Calculated properties

r2SCAN meta-GGA gives MnCu6Zn2 (space group C2/m) a bulk modulus B_0 of 138 GPa.

r2SCAN with HSE06 band edges predicts that a Ca-site vacancy (V(Ca)) in Ga2Ca3P4 (space group C2/c) (site 8f at 0.12 0.37 0.98, in the growth that favours it most) has a charge-state +2 formation energy (E_F at the VB maximum) of 2.56 eV, a charge-state 0 formation energy (E_F at the VB maximum) of 2.49 eV, a charge-state -1 formation energy (E_F at the VB maximum) of 2.50 eV and a charge-state -2 formation energy (E_F at the VB maximum) of 2.56 eV.

r2SCAN+rVV10 gives MgCaBr4 (space group P2/m) a ΔE_f of -1.99 eV atom⁻¹.

r2SCAN meta-GGA gives Pd3Cu7 (space group C2/m) a spectral reflectance R(λ) at 450 nm of 55 %, a spectral reflectance R(λ) at 550 nm of 62 %, a spectral reflectance R(λ) at 633 nm of 66 % and a spectral reflectance R(λ) at 650 nm of 66 %.

r2SCAN+rVV10 predicts that K5I4Cl (space group Immm) has an electron effective mass along the c axis of 0.36 mₑ, an electron effective mass along the b axis of 0.36 mₑ and an effective mass of electrons along the crystallographic a axis of 0.38 mₑ.

PBE0 gives β-dibarium titanate a calculated E_gap of 6.50 eV.

r2SCAN+rVV10 predicts that YAsS4 (space group P-1) (at 300 K) has a median v_g (heat carriers, highest-κ direction) of 1.8 km s⁻¹ and a median τ of heat-carrying phonons along the κ_max direction of 14 ps.

r2SCAN+D4 predicts that Bi2Ge3Se6 (space group R3m) has a bulk modulus B_0 of 29 GPa.

evGW0@r2SCAN predicts that orthorhombic bismuth triselenide (-1.5% biaxial strain in the (001) plane) has a calculated E_gap of 1.50 eV. In the lab, unstrained Bi2Se3 (rhombohedral, R-3m) shows a band gap of 0.3 eV (single crystal).

r2SCAN meta-GGA gives CrAl6Sr4O16 (space group I-4m2) a nearest-neighbour Cr–O distance of 1.65 Å, a nearest-neighbour Al–O distance of 1.73 Å and a nearest-neighbour Sr–O distance of 2.60 Å.

r2SCAN+rVV10 predicts that amorphous tin aluminum oxide (Al/(Sn+Al) = 0.27) (remark: a learned potential made the glass; this method failed its lab check; its conductivities tend to be low) has an AF thermal conductivity at 100 K of 0.422 W m⁻¹ K⁻¹, an AF thermal conductivity at 150 K of 0.587 W m⁻¹ K⁻¹, an AF thermal conductivity at 200 K of 0.708 W m⁻¹ K⁻¹, an AF thermal conductivity at 250 K of 0.796 W m⁻¹ K⁻¹, an AF thermal conductivity at 400 K of 0.940 W m⁻¹ K⁻¹ and an AF thermal conductivity at 500 K of 0.985 W m⁻¹ K⁻¹.

r2SCAN meta-GGA gives AlRhMnTi (space group I-4m2) a T_N of 449 K, a T_ord (mean field) of 585 K, a Weiss temperature θ_W of -660 K, a spin wave (SW) bandwidth W_SW of 109 meV and a spin-wave velocity v_sw (maximum) of 42 km s⁻¹.

r2SCAN meta-GGA gives the a-ZrO2–crystalline Ti3MoN4 interface, interfacial oxygen 4.5 nm⁻² (remark: a learned potential made the glass) a vacuum work function of the separated metal slab of 6.049 eV.

r2SCAN meta-GGA gives Mn2Hg5 (space group P4/mbm) an imaginary dielectric function ε_2 (interband only) at 3 eV of 13 and an imaginary dielectric function ε_2 (interband only) at 5 eV of 3.8.

r2SCAN+rVV10 predicts that C13H16F3NO (space group P-1) has an E_hull of 184 meV/atom, an E_coh of 4.72 eV atom⁻¹ and a mass density of 1.38 g/cc.

r2SCAN+rVV10 predicts that SnSbF5 (space group Pbcm) has an average volume per atom of 15.8 Å³ per atom.

r2SCAN meta-GGA gives SrZnS2O8 (space group R-3) an average Bader volume per Sr atom of 16.9 Å³, an average Bader volume per Zn atom of 8.7 Å³, an average Bader volume per S atom of 3.4 Å³ and an average Bader volume per O atom of 13.5 Å³.

r2SCAN+rVV10 gives Al2Th2Se (space group R-3m) a principal component of the electric field gradient at the thorium site of 1.87 ×10²¹ V/m², an EFG asymmetry parameter η at the Th site of 0.00, a size of the Th NMR quadrupolar coupling C_Q of 141 MHz, a highest Th NQR frequency of 42.2 MHz, a principal component of the electric field gradient at the aluminum site of -0.24 ×10²¹ V/m² and an EFG asymmetry parameter η at the Al site of 0.00.

r2SCAN+rVV10 predicts that a-IZO (In:Zn = 68:32) (remark: a learned potential made the glass) has a phonon heat capacity C_v(100 K) in the harmonic approximation of 0.181 J/(g K), a phonon heat capacity C_v(150 K) in the harmonic approximation of 0.260 J/(g K), a phonon heat capacity C_v(200 K) in the harmonic approximation of 0.319 J/(g K), a phonon heat capacity C_v(250 K) in the harmonic approximation of 0.360 J/(g K), a phonon heat capacity C_v(300 K) in the harmonic approximation of 0.390 J/(g K) and a phonon heat capacity C_v(400 K) in the harmonic approximation of 0.425 J/(g K).

r2SCAN+rVV10 gives a-Sb-Se-Te-Ge (25 at.% Se, 23 at.% Te and 18 at.% Ge, balance Sb) (remark: a learned potential made the glass) a ρ of 5.531 g/cc, a modulus of elasticity of 26.011 GPa, a ⟨CN⟩ of 2.847, an average nearest-neighbor bond length of 2.717 Å and a ΔE_form of -0.037 eV atom⁻¹.

r2SCAN + SOC gives Ag4CaF6 (space group P1) (remark: The undoped crystal's own electrons and holes change the coefficient by 10 μV/K or more up to 10¹⁸ per cm³ at 600 K and up to 10¹⁹ at 900 K, and the second set's often at heavier doping and lower temperature too. Those values, of which some even have their sign reversed, hang on the gap, and on giving electrons and holes the same relaxation time. r2SCAN usually makes a gap too narrow. HSE06 gives these bands a gap of 2.35 eV; The holes are so heavy that they may hop rather than move in bands, which the calculation assumes) a thermoelectric power of the undoped crystal at 600 K of -814 μV K⁻¹ and a thermoelectric power of the undoped crystal at 900 K of -562 μV K⁻¹.

MACE-MPA-0 (machine-learned potential) predicts that Sc3BiO6 (space group R-3) has an average volume per atom of 14.1 Å³ per atom.

r2SCAN meta-GGA predicts that Pd2B (space group Pnnm) (+2.25% biaxial strain in the (001) plane) has a DOS within ~0.2 eV of E_F of 0.269 states/eV per atom, a strain energy of 9.865 meV/atom and a half-trace of the in-plane stress tensor (compression negative) of 5.442 GPa.

r2SCAN meta-GGA gives In6Ca2BaO12 (space group P-6) an electron occupation of the 5p subshell per barium atom of 5.9, a Ba 5p-band center vs. VBM (occupied states) of -10.97 eV, an electron occupation of the 5s subshell per indium atom of 0.6, an In 5s-band center vs. VBM (occupied states) of -4.32 eV, an electron occupation of the 5p subshell per indium atom of 0.8 and an In 5p-band center vs. VBM (occupied states) of -2.53 eV.